Computed values

AlAgRhTi [I-4m2] / DFT-r2SCAN / conventional cell volume (8 atoms): 121.9 Å³
dhcp Al [P63/mmc] / PBEsol+D3(BJ) / conventional cell volume (4 atoms): 62.66 Å³
Mn2FrP6O18 [C2/m] / r2SCAN+U / conventional cell volume (54 atoms): 797.0 Å³ / volume per atom: 14.76 Å³
Sn2Si5 [Imma] / DFT-PBE / conventional cell volume: 661.9 Å³ / number of formula units Z: 4 / volume per atom: 23.64 Å³
PbSnMgBr6 [P312] / DFT-PBEsol / conventional cell volume: 280.2 Å³ / number of formula units Z: 1 / volume per atom: 31.13 Å³
Rb3P2F12I [R-3c] / r2SCAN+rVV10 / conventional cell volume (hexagonal axes, Z = 6): 1952 Å³ / volume per atom: 18.07 Å³
Rb2SiAs2 [Ibam] / r2SCAN+rVV10 / conventional cell volume: 633.2 Å³ / number of atoms in the cell: 20
AlB2-type thorium disilicide / r2SCANh / conventional cell volume (Z = 1): 60.99 Å³ / volume per atom: 20.33 Å³
SnGa2Cd3O8 [Cm] / MACE-MPA-0 (machine-learned potential) / conventional cell volume: 374.2 Å³ / number of atoms in the cell: 28
Mg2PdAu5Zn2Al2 [P-3m1] / DFT-r2SCAN / conventional cell volume (12 atoms): 191.4 Å³
Sn2ZnAgTa2TiGe [P4] / DFT-r2SCAN / conventional cell volume: 1489 Å³ / number of formula units Z: 10
AgNaO [I4/mmm] / PET-OMAD-S+D3(BJ) (machine-learned potential) / conventional cell volume: 389.3 Å³ / number of atoms in the cell: 24
Zn2CaRb2S4 [C2/m] / DFT-PBEsol / conventional cell volume: 436.5 Å³ / number of atoms in the cell: 18 / volume per atom: 24.25 Å³
BiSc2SbO8 [Immm] / DFT-PBEsol / conventional cell volume: 296.1 Å³ / number of formula units Z: 2
Zr2ScY [Amm2] / DFT-r2SCAN / conventional cell volume (8 atoms): 206.6 Å³
IrBi2S4Br [C2/m] / r2SCAN+rVV10 / conventional cell volume (16 atoms): 386.1 Å³ / volume per atom: 24.13 Å³